* NbZr2Ge2 (P4/mbm): DFT (r2SCAN) resistivity times mean free path 20.3 10⁻¹⁶ Ω m², resistivity times mean free path, along the best axis 19.3 10⁻¹⁶ Ω m², resistivity times mean free path, along the worst axis 22.7 10⁻¹⁶ Ω m², spin polarisation of the current, negative for the minority spin 0.00 %